First-principles data

r2SCAN with HSE06 band edges predicts that Al replacing Zr (AlZr) in Zr(PO₄)F [#15] (in the growth limit that most favours this defect) (remark: further charges may be stable) has a formation energy with Fermi level at valence band top (charge 0) of 1.91 eV and a formation energy with Fermi level at valence band top (charge -1) of 3.74 eV.

r2SCAN with HSE06 band edges predicts that Sb replacing Ge (SbGe) in Ag₂HgGeS₄ [#121] (in the growth limit that most favours this defect) has a formation energy with Fermi level at valence band top (charge +1) of -0.21 eV, a formation energy with Fermi level at valence band top (charge 0) of 0.93 eV and a formation energy with Fermi level at valence band top (charge -1) of 2.26 eV.

r2SCAN with HSE06 band edges predicts that the H interstitial (Hᵢ) in Cu₄Zr₇S₁₆ [#160] (in the growth limit that most favours this defect) has a formation energy with Fermi level at valence band top (charge +1) of -0.07 eV, a formation energy with Fermi level at valence band top (charge 0) of 1.01 eV and a formation energy with Fermi level at valence band top (charge -1) of 2.69 eV.

r2SCAN with HSE06 band edges gives N replacing S (NS) in IrPS [#198] (in the growth limit that most favours this defect) a formation energy with Fermi level at valence band top (charge +1) of 3.39 eV, a formation energy with Fermi level at valence band top (charge 0) of 2.89 eV and a formation energy with Fermi level at valence band top (charge -1) of 3.56 eV.

r2SCAN+rVV10 with HSE06 band edges predicts that N replacing S (NS) in 1T-ZrS₂ (in the growth limit that most favours this defect) has a formation energy with Fermi level at valence band top (charge +1) of 2.20 eV, a formation energy with Fermi level at valence band top (charge 0) of 2.08 eV and a formation energy with Fermi level at valence band top (charge -1) of 2.10 eV.

r2SCAN+rVV10 with HSE06 band edges gives Ge replacing S (GeS) in 2H-WS₂ (in the growth limit that most favours this defect) a formation energy with Fermi level at valence band top (charge 0) of 2.71 eV, a formation energy with Fermi level at valence band top (charge -1) of 2.75 eV and a formation energy with Fermi level at valence band top (charge -2) of 3.79 eV.

r2SCAN with HSE06 band edges gives B vacancy in rhombohedral B4C [R-3m] (site 18h at 0.17 0.83 0.14, in the growth that favours it most) a formation energy with Fermi level at valence band top (charge +2) of 4.22 eV, a formation energy with Fermi level at valence band top (charge +1) of 3.69 eV, a formation energy with Fermi level at valence band top (charge 0) of 4.41 eV, a formation energy with Fermi level at valence band top (charge -1) of 5.88 eV and a formation energy with Fermi level at valence band top (charge -2) of 8.56 eV.

r2SCAN+rVV10 with HSE06 band edges gives Br on Se's site in PbSe2 [Pa-3] (in the growth that favours it most) a formation energy with Fermi level at valence band top (charge -1) of 0.28 eV.

r2SCAN with HSE06 band edges gives Mg replacing Ga (MgGa) in Y₃Ga₅O₁₂ garnet (Wyck. 16a, frac. coords. 0 0 0, most defect-favoring growth limit) (remark: further charges may be stable) a formation energy with Fermi level at valence band top (charge +1) of 2.15 eV, a formation energy with Fermi level at valence band top (charge 0) of 1.58 eV and a formation energy with Fermi level at valence band top (charge -1) of 2.69 eV.

r2SCAN+rVV10 with HSE06 band edges predicts that P replacing Se (PSe) in BaSe₂ [#15] (in the growth limit that most favours this defect) has a formation energy with Fermi level at valence band top (charge +1) of 2.08 eV, a formation energy with Fermi level at valence band top (charge 0) of 2.21 eV and a formation energy with Fermi level at valence band top (charge -1) of 3.44 eV.

r2SCAN with HSE06 band edges gives a Tm interstitial (Tmᵢ) in Tm₃B₅O₁₂ [#53] (in the growth limit that most favours this defect) a formation energy with Fermi level at valence band top (charge +3) of -5.96 eV, a formation energy with Fermi level at valence band top (charge +1) of 4.35 eV, a formation energy with Fermi level at valence band top (charge 0) of 10.21 eV, a formation energy with Fermi level at valence band top (charge -1) of 16.70 eV and a formation energy with Fermi level at valence band top (charge -2) of 23.91 eV.

r2SCAN with HSE06 band edges predicts that the H interstitial (Hᵢ) in CdSiAsP [#24] (in the growth limit that most favours this defect) has a formation energy with Fermi level at valence band top (charge +1) of 0.54 eV and a formation energy with Fermi level at valence band top (charge -1) of 2.89 eV.